Computed values

calcium monosilicide/silicon (110) interface, with H segregation
functional: r2SCAN
specific interface energy γ_i: 0.58 J m⁻²

Fe₅Si₃ in Im3̄m
functional: r2SCAN
Fe 3d PDOS per atom integrated over occupied states: 7.1
occupied Fe 3d band center relative to the Fermi level: -2.46 eV
Si 3p PDOS per atom integrated over occupied states: 2.9
occupied Si 3p band center relative to the Fermi level: -5.46 eV

In₃Al₃GaSbAs₆ in Cm
functional: HSE06
cell volume per atom: 25.9 Å^3/atom

CsRbTlAlS₄ in C2
functional: HSE06
computed smallest direct gap: 3.10 eV
computed SOC-corrected band gap: 3.02 eV